DFT results

We ran r2SCAN with spin–orbit coupling on electrons in BaAs3 (C2/m) (remark: The undoped crystal's own electrons and holes change the coefficient by 10 μV/K or more up to 10²⁰ per cm³ at 300 K, up to 10²⁰ at 600 K and up to 10²⁰ at 900 K, and the second set's often at heavier doping and lower temperature too. Those values, of which some even have their sign reversed, hang on the overlap, and on giving electrons and holes the same relaxation time. r2SCAN can close a real gap) and found that its thermoelectric power at 300 K and a carrier density of 1e+18 cm⁻³ is 5 μV/K, its thermoelectric power at 300 K and a carrier density of 1e+19 cm⁻³ is 2 μV/K, its thermoelectric power at 300 K and a carrier density of 1e+20 cm⁻³ is -26 μV/K and its thermoelectric power at 300 K and a carrier density of 1e+21 cm⁻³ is -37 μV/K. When Na2CdSiSe4 (I-4, #82) is calculated with r2SCAN+D3(BJ), the CBM effective mass is 0.25 m_e.